First-principles data

Formula, Symmetry, Functional, Result
C₂H₆MnO₆S, No. 70, r2SCAN+U+rVV10, max. atomic-sphere spin moment ms 4.28 Bohr magnetons; total energy of the lowest non-AM ordering minus that of the lowest AM ordering -1.0 meV per magnetic atom
HfS₂Se₂W, No. 156, r2SCAN+rVV10, E_form -1.07 eV atom⁻¹